Compound, Space group, System, Functional, Remark, Result
"melt-quenched amorphous O-Zr (33.3 at.% Zr, balance O)", -, "C at the Zr position, mean across sites", HSE06, this method missed its lab check; a learned potential made the glass; only 1 of 6 sites gave a value, "Et − EV, vertical transition -1 → -2 5.36 eV; vertical CTL (-1 → -2) depth from the CBM -0.22 eV"
TaWGe2, #6, -, LDA, -, formation enthalpy 0.09 eV atom⁻¹